## film of PtTe2(0001) on UO2F2(0001)
r2SCAN+rVV10 results
shortest interfacial contact distance: 3.25 Å
potential step due to the interface dipole: -1.98 eV

## film of NbGa3(001) on Bi2Te3(0001)
r2SCAN+rVV10 results
shortest interfacial contact distance: 2.88 Å

## film of Nb3Al2C(110) on MnF2(110)
r2SCAN+rVV10 results
shortest interfacial contact distance: 1.81 Å
potential step due to the interface dipole: -0.175 eV

## I4/mmm In(001) on P212121 KAs(001)
r2SCAN+rVV10 results
shortest interfacial contact distance: 3.02 Å
potential step due to the interface dipole: 2.29 eV

## C2/m CuAl(11-2) on I41md NbAs(001)
r2SCAN+rVV10 results
shortest interfacial contact distance: 2.46 Å

## I-42d SiO2(110) on Pnma GeSe(100)
r2SCAN+rVV10 results
shortest interfacial contact distance: 1.89 Å

## Pmmn TaNi3(010) on P42/mnm FeGa3(001)
r2SCAN+rVV10 results
shortest interfacial contact distance: 2.29 Å
potential step due to the interface dipole: -0.14 eV

## film of YbPd(110) on HgCdTe2(100) [zincblende (110)]
r2SCAN+rVV10 results
shortest interfacial contact distance: 2.68 Å
potential step due to the interface dipole: -1.14 eV

## P63/mmc Ti(0001) on F-43m BN(111)B, fit 2
r2SCAN+rVV10 results
shortest interfacial contact distance: 2.06 Å
potential step due to the interface dipole: -0.902 eV

## film of Pt2Si(112) on Li3P(0001)
r2SCAN+rVV10 results
shortest interfacial contact distance: 2.34 Å
potential step due to the interface dipole: 3.07 eV

## film of PtGe(101) on MnTe(0001)
r2SCAN+rVV10 results
shortest interfacial contact distance: 2.57 Å
potential step due to the interface dipole: -0.0249 eV

## film of NiAl(111) on La2O2S(0001)
r2SCAN+rVV10 results
shortest interfacial contact distance: 1.83 Å
potential step due to the interface dipole: 2.28 eV

## film of Ti2AlC(0001) on SiC2N4(111)
r2SCAN+rVV10 results
shortest interfacial contact distance: 2.07 Å

## I4/mmm SrGa4(101) on P63/mmc WS2(0001)
r2SCAN+rVV10 results
shortest interfacial contact distance: 3.00 Å
potential step due to the interface dipole: -1.89 eV

## film of ScPt3(100) on RbH(100)
r2SCAN+rVV10 results
shortest interfacial contact distance: 1.75 Å
potential step due to the interface dipole: 3.59 eV

## film of LuIr2(111) on Na2S(111)
r2SCAN+rVV10 results
shortest interfacial contact distance: 2.67 Å
potential step due to the interface dipole: 0.990 eV

## film of Pd4S(001) on c-BN(100)
r2SCAN+rVV10 results
shortest interfacial contact distance: 2.04 Å
potential step due to the interface dipole: 0.727 eV

## Pnnm NiSb2(010) on R-3 TiNb3O6(10-11)
r2SCAN+rVV10 results
shortest interfacial contact distance: 2.09 Å
potential step due to the interface dipole: 0.22 eV

## film of NbPd3(001) on AgCuS(010)
r2SCAN+rVV10 results
shortest interfacial contact distance: 2.38 Å
potential step due to the interface dipole: 0.15 eV

## film of MgV2O6(001) on cubic C(111)
r2SCAN+rVV10 results
shortest interfacial contact distance: 1.40 Å

## P-3m1 Co2AlSi2(0001) on Fd-3m C(111)
r2SCAN+rVV10 results
shortest interfacial contact distance: 1.93 Å

## film of Ca3PN(110) on SiO2(110) (I-42d), coincidence cell 2
r2SCAN+rVV10 results
shortest interfacial contact distance: 1.64 Å

## film of NbAs(001) on FePt(001)
r2SCAN+rVV10 results
shortest interfacial contact distance: 2.52 Å

## film of Ti4O5(001) on TeO2(101)
r2SCAN+rVV10 results
shortest interfacial contact distance: 1.69 Å
potential step due to the interface dipole: -2.20 eV

## film of AgGaS2(103) on Si(111), coincidence cell 3
r2SCAN+rVV10 results
shortest interfacial contact distance: 2.14 Å

## film of CaAg(010) on AlF3(0001)
r2SCAN+rVV10 results
shortest interfacial contact distance: 2.17 Å
potential step due to the interface dipole: -3.70 eV

## film of YGe(001) on CaMg2Sb2(0001)
r2SCAN+rVV10 results
shortest interfacial contact distance: 2.66 Å
potential step due to the interface dipole: -0.363 eV

## film of cubic TaN(100) on SrZrN2(10-14)
r2SCAN+rVV10 results
shortest interfacial contact distance: 1.98 Å
potential step due to the interface dipole: 1.04 eV

## Pm-3m AuZn(100) on Pnma CuSbS2(001)
r2SCAN+rVV10 results
shortest interfacial contact distance: 2.35 Å
potential step due to the interface dipole: 0.0959 eV

## film of ScGe(111) on CrSi2(10-10)
r2SCAN+rVV10 results
shortest interfacial contact distance: 2.38 Å

## film of Mg(10-10) on Zn3Mo2O9(001)
r2SCAN+rVV10 results
shortest interfacial contact distance: 1.90 Å
potential step due to the interface dipole: -0.623 eV

## film of La2BiO2(101) on InF3(01-12)
r2SCAN+rVV10 results
shortest interfacial contact distance: 2.08 Å
potential step due to the interface dipole: -2.37 eV